DFT results

Crystal  Symmetry  Case  Method  Remark  Result
Y3Ge2  P4/mbm  -  anisotropic Eliashberg theory in PBEsol  -  superconducting temperature by anisotropic Eliashberg theory 3.9 K
V3AsTe3  P6_3/m, No. 176  at a temperature of 600 K  DFT (r2SCAN)  -  lattice thermal conductivity 2.0 W/(m K); isotopically pure lattice thermal conductivity 2.0 W/(m K); lattice thermal conductivity in 100 nm grains 1.4 W/(m K); lattice thermal diffusivity 1.2 mm²/s; isochoric heat capacity 1.68 MJ/(m³ K); heat capacity weighted anharmonic linewidth percent of frequency 2.5
YNiCu  Pmma, No. 51  -1% isotropic strain within the (100) plane  hybrid DFT (HSE06)  -  volume 17.7 Å³ per atom
SrZr4(PO4)6  R-3  interstitial Sr, in the growth that favours it most  r²SCAN with HSE06 band edges  further charges may be stable  formation energy with Fermi level at valence band top (charge +2) -7.42 eV; formation energy with Fermi level at valence band top (charge +1) -2.09 eV
stannite Cu2ZnSiTe4  -  Co replacing Si (Co_Si), 1 out of 4  r²SCAN+rVV10  doubtful: the moment doesn't fit the electron count, so bands are partly filled on this k-mesh  net spin moment of the cell 2.154 μB; largest spin moment on one atom 2.077 μB
C4H12N2O10Se2V2  P2_1/c, No. 14  -  r²SCAN+rVV10  -  formation energy -0.91 eV per atom
tetragonal zircon bismuth vanadium tetraoxide  I4_1/amd, No. 141  -  vdW-DF2  -  elastic constant C33 231 GPa; elastic constant C44 32.9 GPa; elastic constant C66 9.2 GPa
RbZn4P3  P4/mmm, No. 123  at a temperature of 300 K  DFT (r2SCAN)  -  median speed (heat carriers along the worst direction) 1.5 km/s; median lifetime (heat carriers along the worst direction) 14 ps